Computed values

DFT-r2SCAN predicts that TlRe6Se8Cl3 (P-1) has a hole effective mass at 19° from the c* axis of 1.3 m0, a hole effective mass at 18° from the a axis of 7.4 m0 and a hole effective mass at 4° from the b axis of 20 m0.

DFT-r2SCAN gives substitutional Sc on the Ta site (Sc<sub>Ta</sub>) in cubic double perovskite Sr<sub>2</sub>AlTaO<sub>6</sub> (sublattice concentration 1/4) a substitution energy of 4.15 eV.

rMS-RPBEl predicts that Ge5 Si2 Sn1 (P3m1, No. 156) has a N(E) within ~0.4 eV of E<sub>F</sub> of 0.109 states/eV per atom.

SevenNet-0 (machine-learned potential) gives Cu1 O4 Sr2 (I4/mmm, No. 139) a lowest ω<sub>opt</sub>(Γ) (< 0 if imaginary) of 105.8 1/cm.

DFT-r2SCAN predicts that a (100)-oriented surface of Ga1 Zr2 (I4/mcm, No. 140) (Zr termination above Ga) has a workfunction of 3.02 eV.

DFT-r2SCAN gives Mg3RhAu2Ga3 (P-62m) an interband contribution to ε<sub>2</sub> at 3 eV of 16 and an interband contribution to ε<sub>2</sub> at 5 eV of 5.1.

DFT-r2SCAN gives a (001)-oriented surface of Co5 Ga3 (Cmmm, No. 65) (Co<sub>2</sub>Ga<sub>2</sub> termination above Co<sub>3</sub>Ga and, on the other side, Co<sub>3</sub>Ga termination above Co<sub>2</sub>Ga<sub>2</sub>) an average surface formation energy of 1.83 J m⁻² and a mean surface stress (f<sub>xx</sub> + f<sub>yy</sub>)/2 (tension positive) of 2.4 N/m.

DFT-r2SCAN gives O5 Pr2 S2 Ti2 (I4/mmm, No. 139) an integrated intensity of the strongest infrared absorption band of 5881 km/mol, an infrared intensity sum of 20420 km/mol and a highest infrared-active longitudinal optical mode frequency of 1027 1/cm.

DFT-r2SCAN predicts that C5 Nb2 Ta4 (R-3m, No. 166) has a shear modulus of 197 GPa and a modulus of elasticity in tension of 486 GPa.

DFT-PBEsol predicts that Mn1 N4 Ti3 (Pm-3m, No. 221) has a max. atomic moment of 2.66 μB, a saturation magnetization of 0.46 T, an absolute spin polarisation at the Fermi level of 14 % and an energetic preference for ferromagnetism over the lowest-lying alternative ordering of 41 meV per magnetic atom.

r2SCAN with HSE06 band edges predicts that substitutional F on the S site (F<sub>S</sub>) in Hg1 Mg2 S4 Zn1 (I-42m, No. 121) has a N<sub>unpaired</sub> (q = +1) of 0.00, a N<sub>unpaired</sub> (q = 0) of 1 and a N<sub>unpaired</sub> (q = -1) of 0.00.

DFT-r2SCAN gives Zr<sub>2</sub>Pd/ZnO (10-10) an interface energy of -2.22 J m⁻².

r2SCAN+rVV10 predicts that I4/mmm TaNi2(001) on Pc Ag2ZnSiS4(010) (remark: this method failed a lab check: work of separation) has an interface separation energy of 1.91 J m⁻².

DFT-r2SCAN gives F7 Li2 Mg2 Rb1 (I4/mmm, No. 139) a conduction-band effective mass of 0.56 m0.

DFT-r2SCAN predicts that Co3Al (Fm-3m) has a closest Co–Al contact distance of 2.45 Å and a smallest cobalt–cobalt separation d<sub>min</sub> of 2.45 Å.

r2SCAN+rVV10 gives Ba1 Cl8 Tl2 U1 (Pmmm, No. 47) a N<sub>v</sub> at 300 K of 5.6e+19 cm⁻³, an energy offset ΔE to the next same-spin valence band of 0.22 eV and a depth of the opposite-spin valence-band top below the VBM of 0.54 eV.